junction between β-(Al0.375Ga0.625)2O3 and β-(Al0.625Ga0.375)2O3 grown on β-(Al0.625Ga0.375)2O3(−201) by a dielectric-dependent hybrid + SOC => conduction band offset ΔEc (positive if lower in β-(Al0.375Ga0.625)2O3) 0.488 eV, calculated Eg(β-(Al0.375Ga0.625)2O3) 6.055 eV, calculated Eg(β-(Al0.625Ga0.375)2O3) 6.704 eV
VSe2 (space group Cmce), two-dimensional structure, thickness of 2 layers by r2SCAN+D3(BJ) => cleaving energy 0.4 J/m2
Sc3Ir (space group Pnma) by DFT-r2SCAN => K0 85 GPa
MoTe2 (space group P-6m2) by r2SCAN and r2SCAN+rVV10 (remark: signs depend on the cell's orientation) => electro-optical coefficient r22 -0.18 pm/V
Sr2Ni5Si4 (space group C2/m) by DFT-r2SCAN (remark: metallic, and in good metals electrons carry most of the heat) => Pugh's ductility index (B/G) 1.83, longitudinal speed of sound 4.95 km s⁻¹, transverse sound velocity 2.79 km s⁻¹, Debye sound velocity vD 3.10 km s⁻¹, θ_Debye 360 K, minimum lattice thermal conductivity 0.89 W m⁻¹ K⁻¹
TaCoRuPt (space group Pmmm) by DFT-r2SCAN => plasma energy ħω_p 4.30 eV, root-mean-square Fermi velocity 4.63 ×10⁵ m/s, resistivity–mean free path product (ρλ) 13.5 ×10⁻¹⁶ Ω m², smallest intraband plasma frequency 3.27 eV, maximum plasma frequency 4.86 eV, ρλ along the most favorable axis 9.83 ×10⁻¹⁶ Ω m²
BaMgZn2Al2 (space group P-3m1) by MACE-MPA-0 (machine-learned potential) => heat of formation -0.2 eV/atom
LaPt2Sn (space group P6_3/mmc) by DFT-r2SCAN (remark: metallic, and in good metals electrons carry most of the heat) => Pugh's ductility index (B/G) 2.76, longitudinal speed of sound 3.60 km s⁻¹, transverse sound velocity 1.78 km s⁻¹, Debye sound velocity vD 2.00 km s⁻¹, θ_Debye 211 K, minimum lattice thermal conductivity 0.50 W m⁻¹ K⁻¹
Cs2SnSe3 (space group C2/m) by r2SCAN+rVV10 shifted to the HSE06 gap => long-wavelength index of refraction 2.10, high-frequency relative permittivity 4.40, index of refraction at 589 nm 2.22, birefringence Δn at long wavelengths 0.121, Δn at 589 nm 0.140, Abbe's number 9.8
PdGa2I8 (space group C2/m) by r2SCAN+rVV10 => principal EFG component Vzz at the Ga site 6.14 ×10²¹ V/m², EFG asymmetry parameter η at the Ga site 0.77, modulus of the gallium nuclear quadrupole coupling e²Qq/h 25.4 MHz, highest zero-field quadrupole resonance frequency of the Ga nuclei 13.9 MHz
Y2Pd6B (space group R-3m) by DFT-r2SCAN => principal EFG component Vzz at the Y site -1.48 ×10²¹ V/m², EFG asymmetry parameter η at the Y site 0.00, principal EFG component Vzz at the Pd site -7.60 ×10²¹ V/m², EFG asymmetry parameter η at the Pd site 0.74, modulus of the palladium nuclear quadrupole coupling e²Qq/h 121 MHz, highest zero-field quadrupole resonance frequency of the Pd nuclei 33.5 MHz
(010)-oriented Ir6Zn5Ge surface (space group Cmmm), slab thickness = 19.1 Å by HSEsol => N(E) within ~0.2 eV of EF 0.244 states/eV per atom
CeIr3Si2 (space group Imma) by DFT-r2SCAN => magnitude of ms(Ce) with SOC 0.81 Bohr magnetons, spin contribution to the total magnetic moment with SOC 0.79 μB per formula unit
CrV2S6 (space group P2/c) by r2SCAN+rVV10 => stiffness coefficient c46 20.2 GPa
rutile MgF2 (space group P42/mnm), neutral Mg vacancy, Mg-rich by DFT-r2SCAN => unrelaxed formation energy E_f 14.62 eV, change in total magnetic moment 2 Bohr magnetons
Ba3HfSn2O9 (space group P-3m1) by DFT-HSE06 => calculated bandgap 4.3 eV